{"compound": "Ta4CrSi3", "space_group": "I4/mcm", "method": "r2SCAN", "electron occupation of the 5d subshell per tantalum atom": 4.2, "occupied Ta 5d band center relative to the Fermi level [eV]": -2.78, "electron occupation of the 3d subshell per chromium atom": 5.1, "occupied Cr 3d band center relative to the Fermi level [eV]": -2.39, "electron occupation of the 3p subshell per silicon atom": 2.9, "occupied Si 3p band center relative to the Fermi level [eV]": -4.18}
{"compound": "Ge2SnY2", "space_group": "P4/mbm", "method": "r2SCAN", "electron occupation of the 4d subshell per yttrium atom": 2.1, "occupied Y 4d band center relative to the Fermi level [eV]": -2.75, "electron occupation of the 5s subshell per tin atom": 1.5, "occupied Sn 5s band center relative to the Fermi level [eV]": -7.08, "electron occupation of the 5p subshell per tin atom": 2.5, "occupied Sn 5p band center relative to the Fermi level [eV]": -3.37}
{"compound": "Sn", "space_group": "I4/m", "method": "r2SCAN", "electron occupation of the 5s subshell per tin atom": 1.6, "occupied Sn 5s band center relative to the Fermi level [eV]": -6.76, "electron occupation of the 5p subshell per tin atom": 2.4, "occupied Sn 5p band center relative to the Fermi level [eV]": -3.16}
{"compound": "K8Au2O3", "space_group": "C2/m", "method": "r2SCAN+rVV10", "electron occupation of the 3p subshell per potassium atom": 6.0, "centre of gravity of the occupied K 3p states with respect to the top of the valence band [eV]": -13.40, "electron occupation of the 5d subshell per gold atom": 9.9, "centre of gravity of the occupied Au 5d states with respect to the top of the valence band [eV]": -3.11, "electron occupation of the 2p subshell per oxygen atom": 5.3, "centre of gravity of the occupied O 2p states with respect to the top of the valence band [eV]": -0.23}
{"compound": "LaAg2In2", "space_group": "I4/mmm", "method": "r2SCAN", "electron occupation of the 5d subshell per lanthanum atom": 2.0, "occupied La 5d band center relative to the Fermi level [eV]": -1.84, "electron occupation of the 4f subshell per lanthanum atom": 0.1, "occupied La 4f band center relative to the Fermi level [eV]": -1.36, "electron occupation of the 4d subshell per silver atom": 9.7, "occupied Ag 4d band center relative to the Fermi level [eV]": -5.11}
{"compound": "AlBiO6Ru", "space_group": "P42nm", "method": "r2SCAN", "electron occupation of the 4d subshell per ruthenium atom": 5.8, "centre of gravity of the occupied Ru 4d states with respect to the top of the valence band [eV]": -3.54, "electron occupation of the 2p subshell per oxygen atom": 4.9, "centre of gravity of the occupied O 2p states with respect to the top of the valence band [eV]": -3.79}
{"compound": "AlGaMo", "space_group": "P1", "method": "r2SCAN", "electron occupation of the 4d subshell per molybdenum atom": 5.5, "occupied Mo 4d band center relative to the Fermi level [eV]": -2.15, "electron occupation of the 4s subshell per gallium atom": 1.0, "occupied Ga 4s band center relative to the Fermi level [eV]": -6.76, "electron occupation of the 4p subshell per gallium atom": 2.1, "occupied Ga 4p band center relative to the Fermi level [eV]": -3.65}
{"compound": "AlFe2GaPt2Ti2", "space_group": "P-4m2", "method": "r2SCAN", "electron occupation of the 4s subshell per gallium atom": 1.2, "occupied Ga 4s band center relative to the Fermi level [eV]": -7.65, "electron occupation of the 4p subshell per gallium atom": 2.7, "occupied Ga 4p band center relative to the Fermi level [eV]": -3.81, "electron occupation of the 3p subshell per aluminum atom": 2.6, "occupied Al 3p band center relative to the Fermi level [eV]": -3.78}
{"compound": "Ge2Pt2Y", "space_group": "P4/nmm", "method": "r2SCAN", "electron occupation of the 4d subshell per yttrium atom": 2.0, "occupied Y 4d band center relative to the Fermi level [eV]": -2.77, "electron occupation of the 5d subshell per platinum atom": 9.0, "occupied Pt 5d band center relative to the Fermi level [eV]": -4.17, "electron occupation of the 4s subshell per germanium atom": 1.4, "occupied Ge 4s band center relative to the Fermi level [eV]": -9.63}
{"compound": "Ta6V7", "space_group": "R-3m", "method": "r2SCAN", "electron occupation of the 5d subshell per tantalum atom": 4.0, "occupied Ta 5d band center relative to the Fermi level [eV]": -1.70, "electron occupation of the 3d subshell per vanadium atom": 4.0, "occupied V 3d band center relative to the Fermi level [eV]": -1.32}
{"compound": "C14H17FN2O2S", "space_group": "P21", "method": "r2SCAN+rVV10", "electron occupation of the 2p subshell per nitrogen atom": 3.3, "centre of gravity of the occupied N 2p states with respect to the top of the valence band [eV]": -4.70, "electron occupation of the 3p subshell per sulfur atom": 2.6, "centre of gravity of the occupied S 3p states with respect to the top of the valence band [eV]": -4.69, "electron occupation of the 2p subshell per fluorine atom": 5.3, "centre of gravity of the occupied F 2p states with respect to the top of the valence band [eV]": -6.09}
{"compound": "ClCu6GaO8", "space_group": "Fm-3m", "method": "r2SCAN", "electron occupation of the 3p subshell per chlorine atom": 5.7, "centre of gravity of the occupied Cl 3p states with respect to the top of the valence band [eV]": -2.54, "electron occupation of the 2p subshell per oxygen atom": 5.0, "centre of gravity of the occupied O 2p states with respect to the top of the valence band [eV]": -4.46}
{"compound": "BiCaO6Ru", "space_group": "P-31c", "method": "r2SCAN", "electron occupation of the 6s subshell per bismuth atom": 1.1, "centre of gravity of the occupied Bi 6s states with respect to the top of the valence band [eV]": -9.02, "electron occupation of the 6p subshell per bismuth atom": 1.1, "centre of gravity of the occupied Bi 6p states with respect to the top of the valence band [eV]": -4.50, "electron occupation of the 4d subshell per ruthenium atom": 5.5, "centre of gravity of the occupied Ru 4d states with respect to the top of the valence band [eV]": -4.12}
{"compound": "Al4La3Pd2", "space_group": "C2/m", "method": "r2SCAN", "electron occupation of the 3p subshell per aluminum atom": 2.1, "occupied Al 3p band center relative to the Fermi level [eV]": -1.96}
{"compound": "Au3Pd4Ti2", "space_group": "C2/m", "method": "r2SCAN", "electron occupation of the 3d subshell per titanium atom": 2.7, "occupied Ti 3d band center relative to the Fermi level [eV]": -2.24, "electron occupation of the 4d subshell per palladium atom": 9.3, "occupied Pd 4d band center relative to the Fermi level [eV]": -3.05, "electron occupation of the 5d subshell per gold atom": 9.6, "occupied Au 5d band center relative to the Fermi level [eV]": -4.90}
{"compound": "MgNiP", "space_group": "P4/nmm", "method": "r2SCAN", "electron occupation of the 3d subshell per nickel atom": 9.0, "occupied Ni 3d band center relative to the Fermi level [eV]": -2.27, "electron occupation of the 3p subshell per phosphorus atom": 4.4, "occupied P 3p band center relative to the Fermi level [eV]": -4.52}
{"compound": "UO2(H2PO2)2·H2O", "space_group": "P21/c", "method": "r2SCAN+rVV10", "electron occupation of the 3p subshell per phosphorus atom": 1.9, "centre of gravity of the occupied P 3p states with respect to the top of the valence band [eV]": -4.79, "electron occupation of the 2p subshell per oxygen atom": 4.8, "centre of gravity of the occupied O 2p states with respect to the top of the valence band [eV]": -2.36}
{"compound": "C26H34N4O6S2", "space_group": "P-1", "method": "r2SCAN+rVV10", "electron occupation of the 2p subshell per carbon atom": 2.7, "centre of gravity of the occupied C 2p states with respect to the top of the valence band [eV]": -5.49, "electron occupation of the 1s subshell per hydrogen atom": 0.7, "centre of gravity of the occupied H 1s states with respect to the top of the valence band [eV]": -5.98, "electron occupation of the 2p subshell per oxygen atom": 4.5, "centre of gravity of the occupied O 2p states with respect to the top of the valence band [eV]": -4.89}
{"compound": "Ge2MoV5", "space_group": "P-4m2", "method": "r2SCAN", "electron occupation of the 4p subshell per germanium atom": 3.2, "occupied Ge 4p band center relative to the Fermi level [eV]": -3.61}
{"compound": "HfInO6Ta", "space_group": "P-31c", "method": "r2SCAN", "electron occupation of the 5d subshell per tantalum atom": 2.3, "centre of gravity of the occupied Ta 5d states with respect to the top of the valence band [eV]": -3.50, "electron occupation of the 2p subshell per oxygen atom": 4.9, "centre of gravity of the occupied O 2p states with respect to the top of the valence band [eV]": -2.14}
{"compound": "Nb4Rh5Bi5", "space_group": "I-4", "method": "r2SCAN", "electron occupation of the 4d subshell per niobium atom": 4.1, "centre of gravity of the occupied Nb 4d states with respect to the top of the valence band [eV]": -2.15, "electron occupation of the 4d subshell per rhodium atom": 8.3, "centre of gravity of the occupied Rh 4d states with respect to the top of the valence band [eV]": -2.81, "electron occupation of the 6s subshell per bismuth atom": 1.6, "centre of gravity of the occupied Bi 6s states with respect to the top of the valence band [eV]": -11.25}
{"compound": "Ba2PdPtZn6", "space_group": "Fm-3m", "method": "r2SCAN", "electron occupation of the 5p subshell per barium atom": 6.0, "occupied Ba 5p band center relative to the Fermi level [eV]": -14.40, "electron occupation of the 4d subshell per palladium atom": 9.6, "occupied Pd 4d band center relative to the Fermi level [eV]": -3.72, "electron occupation of the 5d subshell per platinum atom": 9.4, "occupied Pt 5d band center relative to the Fermi level [eV]": -3.76}
{"compound": "Rb2TiCl4F2", "space_group": "C2/m", "method": "r2SCAN+rVV10", "electron occupation of the 4p subshell per rubidium atom": 6.0, "centre of gravity of the occupied Rb 4p states with respect to the top of the valence band [eV]": -8.39, "electron occupation of the 3d subshell per titanium atom": 2.0, "centre of gravity of the occupied Ti 3d states with respect to the top of the valence band [eV]": -3.09, "electron occupation of the 3p subshell per chlorine atom": 5.5, "centre of gravity of the occupied Cl 3p states with respect to the top of the valence band [eV]": -1.36}
{"compound": "HfSe2Cl12", "space_group": "Fdd2", "method": "r2SCAN+rVV10", "electron occupation of the 5d subshell per hafnium atom": 2.4, "electron occupation of the 4p subshell per selenium atom": 2.9, "electron occupation of the 3p subshell per chlorine atom": 5.3, "centre of gravity of the occupied Cl 3p states with respect to the top of the valence band [eV]": -1.59}